{"formula": "delafossite AgScO2", "sg": "R-3m", "case": "Ag vacancy, in equilibrium with the phases into which the crystal would decompose", "xc": "r2SCAN with HSE06 band edges", "midgap formation energy [eV]": 0.71}
{"formula": "Ca2ZnN2", "sg": "I4/mmm, #139", "case": "lithium-on-calcium substitution (Li_{Ca}), at the chemical potential limit most favorable to the defect", "xc": "r2SCAN with HSE06 band edges", "midgap formation energy [eV]": 1.63}
{"formula": "Mg2SeS", "sg": "P3m1", "case": "F on Se's site, in the growth that favours it most", "xc": "r2SCAN with HSE06 band edges", "remark": "further charges may be stable", "midgap formation energy [eV]": 0.37}
{"formula": "Ba2CaF6", "sg": "Immm, #71", "case": "lithium-on-calcium substitution (Li_{Ca}), at the chemical potential limit most favorable to the defect", "xc": "r2SCAN with HSE06 band edges", "remark": "further charges may be stable", "midgap formation energy [eV]": -0.69}
{"formula": "ordered CdSnAs0.5P1.5", "sg": "C2, #5", "case": "aluminum-on-tin substitution (Al_{Sn}), at the chemical potential limit most favorable to the defect", "xc": "r2SCAN+rVV10 with HSE06 band edges", "midgap formation energy [eV]": 0.41}
{"formula": "chalcopyrite MgSnP2", "case": "phosphorus-on-tin antisite (P_{Sn}), at the chemical potential limit most favorable to the defect", "xc": "r2SCAN with HSE06 band edges", "remark": "further charges may be stable", "midgap formation energy [eV]": 1.23}
{"formula": "K4(H2P2O7)2·H2O", "sg": "C2/c", "case": "F on O's site, site 4e at 0 0.5 0.25, in the growth that favours it most", "xc": "r2SCAN with HSE06 band edges", "midgap formation energy [eV]": 0.88}
{"formula": "AgCd2InS4", "sg": "I-42m, #121", "case": "cadmium-on-indium antisite (Cd_{In}), at the chemical potential limit most favorable to the defect", "xc": "r2SCAN+rVV10 with HSE06 band edges", "midgap formation energy [eV]": 0.62}
{"formula": "ZnAl10O16", "sg": "R3m, #160", "case": "zinc interstitial (Zn_{i}), at the chemical potential limit most favorable to the defect", "xc": "r2SCAN with HSE06 band edges", "remark": "further charges may be stable", "midgap formation energy [eV]": 0.03}
{"formula": "Ag2AlBSe4", "sg": "I-4, #82", "case": "magnesium-on-aluminum substitution (Mg_{Al}), at the chemical potential limit most favorable to the defect", "xc": "r2SCAN with HSE06 band edges", "midgap formation energy [eV]": -0.08}
{"formula": "La3Au3Bi4", "sg": "I-43d", "case": "Sn on Bi's site, in the growth that favours it most", "xc": "r2SCAN+rVV10 with HSE06 band edges", "midgap formation energy [eV]": 0.01}
{"formula": "CsTmZnSe3", "sg": "Cmcm, #63", "case": "thulium-on-zinc antisite (Tm_{Zn}), at the chemical potential limit most favorable to the defect", "xc": "r2SCAN+rVV10 with HSE06 band edges", "remark": "further charges may be stable", "midgap formation energy [eV]": 1.48}
{"formula": "CaAu2O4", "sg": "I4_1/a, #88", "case": "cobalt-on-calcium substitution (Co_{Ca}), host decomposition products as atomic reservoirs", "xc": "r2SCAN with HSE06 band edges", "midgap formation energy [eV]": 2.86}
{"formula": "spurrite (Ca5Si2O8(CO3))", "case": "lithium-on-calcium substitution (Li_{Ca}), at (0.33, 0.01, 0.13), Wyckoff 4e, for the growth condition that minimizes the defect's E_f", "xc": "r2SCAN with HSE06 band edges", "remark": "further charges may be stable", "midgap formation energy [eV]": -0.36}
{"formula": "BeTe", "sg": "F-43m, #216", "case": "aluminum-on-beryllium substitution (Al_{Be}), at the chemical potential limit most favorable to the defect", "xc": "r2SCAN with HSE06 band edges", "midgap formation energy [eV]": 0.67}
{"formula": "MgZn3O4", "sg": "Cm", "case": "F on O's site, site 2a at 0.56 0 0.22, in the growth that favours it most", "xc": "r2SCAN with HSE06 band edges", "midgap formation energy [eV]": -0.23}
{"formula": "Cd3SeS2", "sg": "Fdd2", "case": "interstitial S, in the growth that favours it most", "xc": "r2SCAN+rVV10 with HSE06 band edges", "midgap formation energy [eV]": 1.52}
{"formula": "ordered Hg0.75Zn0.25S", "sg": "P-43m, #215", "case": "sulfur-on-zinc antisite (S_{Zn}), at the chemical potential limit most favorable to the defect", "xc": "r2SCAN+rVV10 with HSE06 band edges", "midgap formation energy [eV]": 1.64}
{"formula": "Ag2HgGeS4", "sg": "I-42m", "case": "Er on Hg's site, in the growth that favours it most", "xc": "r2SCAN with HSE06 band edges", "midgap formation energy [eV]": 0.77}
{"formula": "15R-SiC", "sg": "R3m, #160", "case": "phosphorus-on-silicon substitution (P_{Si}), 3a site (0, 0, 0.27), most favorable growth conditions for the defect", "xc": "r2SCAN with HSE06 band edges", "midgap formation energy [eV]": 0.01}
{"formula": "CdInPSe", "sg": "R3m", "case": "Se vacancy, in the growth that favours it most", "xc": "r2SCAN+rVV10 with HSE06 band edges", "midgap formation energy [eV]": 1.38}
{"formula": "Cd2ZnSe3", "sg": "Imm2, #44", "case": "aluminum-on-zinc substitution (Al_{Zn}), at the chemical potential limit most favorable to the defect", "xc": "r2SCAN+rVV10 with HSE06 band edges", "midgap formation energy [eV]": -0.53}
{"formula": "Mg2Si2AsP3", "sg": "C2", "case": "Pm on Mg's site, in the growth that favours it most", "xc": "r2SCAN with HSE06 band edges", "midgap formation energy [eV]": 1.76}
{"formula": "AgCu2PS4", "sg": "Pmn21", "case": "Cl on S's site, site 4b at 0.22 0.66 0.63, in the growth that favours it most", "xc": "r2SCAN with HSE06 band edges", "midgap formation energy [eV]": 1.26}
{"formula": "chalcopyrite CdSiP2", "case": "silicon-on-phosphorus antisite (Si_{P}), at the chemical potential limit most favorable to the defect", "xc": "r2SCAN with HSE06 band edges", "midgap formation energy [eV]": 1.13}
{"formula": "NbS4", "sg": "C2/c, #15", "case": "fluorine-on-sulfur substitution (F_{S}), Wyckoff position 8f (0.23, 0.31, 0.76), at the chemical potential limit most favorable to the defect", "xc": "r2SCAN+rVV10 with HSE06 band edges", "remark": "further charges may be stable", "midgap formation energy [eV]": 0.66}
{"formula": "benitoite-type KMgP3O9", "case": "oxygen monovacancy (V_{O}), crystallographic site 12l, frac. coords. 0.07 0.41 0.12, growth regime where the defect forms most easily", "xc": "r2SCAN with HSE06 band edges", "remark": "further charges may be stable", "midgap formation energy [eV]": 1.11}
{"formula": "alpha-quartz SiO2", "case": "platinum-on-silicon substitution (Pt_{Si}), at the chemical potential limit most favorable to the defect", "xc": "r2SCAN with HSE06 band edges", "midgap formation energy [eV]": 4.43}
{"formula": "cristobalite-like BPO4", "case": "silicon-on-boron substitution (Si_{B}), at the chemical potential limit most favorable to the defect", "xc": "r2SCAN with HSE06 band edges", "midgap formation energy [eV]": 1.11}
{"formula": "CdP4", "sg": "P2_1/c, #14", "case": "carbon-on-phosphorus substitution (C_{P}), at (0.4, 0.6, 0.1), Wyckoff 4e, for the growth condition that minimizes the defect's E_f", "xc": "r2SCAN with HSE06 band edges", "midgap formation energy [eV]": 1.61}
{"formula": "In3AlP4", "sg": "P-43m", "case": "Al vacancy, in the growth that favours it most", "xc": "r2SCAN with HSE06 band edges", "remark": "further charges may be stable", "midgap formation energy [eV]": 2.75}
{"formula": "Sr2Al2O5", "sg": "Ima2", "case": "interstitial Sr, in the growth that favours it most", "xc": "r2SCAN with HSE06 band edges", "midgap formation energy [eV]": 2.83}